First-principles data

Formula, Symmetry, Theory, Fermi energy range ΔEF between the two doping limits [eV]
ZnGeAsP, Cc, "derived from HSE06, and from the study of doping limits (r²SCAN+rVV10, against HSE06's band edges)", 1.46